Computed values

W2C3 (space group P63/mmc, no. 194) by HSE06+D3(BJ) -> cell volume V (10 atoms) 92.20 Å³
TiTa3B4 (space group Pmm2, no. 25) by MACE-MPA-0 (machine-learned potential) -> cell volume V (8 atoms) 89.08 Å³, volume per atom 11.13 Å³
CdGeSe3 (space group C222, no. 21) by r2SCAN+rVV10 -> cell volume V (20 atoms) 544.0 Å³, volume per atom 27.20 Å³
MnCo2Pb (space group Fm-3m, no. 225) by LDA -> cell volume V 210.1 Å³, number of formula units Z 4, volume per atom 13.13 Å³